DFT results

1. Nb5Cr (Cmmm): PET-OMat-S (machine-learned potential) unit-cell volume 207.0 Å³, number of formula units Z 2
2. tetragonal OsRh2Ir2Pt (P4mm): r2SCAN meta-GGA unit-cell volume (Z = 1) 85.14 Å³
3. orthorhombic CaSbNO2 (Ima2): revPBE0 unit-cell volume (20 atoms) 250.4 Å³
4. rhombohedral thallium bismuth sulfide (R-3m): AM05 unit-cell volume (hexagonal axes, Z = 3) 319.6 Å³
5. monoclinic Sc2Ir3Al9 (C2/c): r2SCAN meta-GGA unit-cell volume (56 atoms) 889.3 Å³
6. tetragonal LaRh2Si2N (I4/mmm): GGA-PBEsol unit-cell volume (12 atoms) 187.4 Å³
7. tetragonal NbMoW2Ru4Co8 (I4mm): SevenNet-l3i5 (machine-learned potential) unit-cell volume (32 atoms) 408.7 Å³, volume per atom 12.77 Å³
8. tetragonal MnPbF6 (P4/mmm): PBE+D3(BJ) unit-cell volume 150.2 Å³, number of atoms in the cell 8, volume per atom 18.78 Å³